Computed values

Fm-3m LiCl(100)/Fm-3m ZrO2(111) heterostructure; r2SCAN+rVV10 with HSE06 band edges; valence band offset of LiCl with respect to ZrO2 0.0190 eV; conduction band offset of LiCl with respect to ZrO2 2.92 eV
PdPtZn in #6, (100)-oriented surface, outermost layer a half-occupied layer of Pd, subsurface Zn and Pt; DFT-r2SCAN; work function Φ 4.7 eV